| Formula | Space group | Method | Average plasma frequency ωp [eV] |
|---|---|---|---|
| trigonal NbS4Ti | No. 164 | r2SCAN+rVV10, from the Fermi surface | 3.08 |
| monoclinic NbO6PbSr2 | No. 14 | r2SCAN, from the Fermi surface | 2.47 |
| TlAs2O6 | P-31m | r2SCAN+rVV10, from the Fermi surface | 2.85 |
| cubic Al16Cu12Li | No. 217 | PBEsol, from the Fermi surface | 5.03 |
| CsMo6Se7 | R-3 | r2SCAN, from the Fermi surface | 0.88 |